| compound | symmetry | system | functional | RPBE band gap [eV] | measured |
|---|---|---|---|---|---|
| Li3Sb | Fm-3m | compare: structure | RPBE | 0.71 | band gap = 1.25 eV (β) |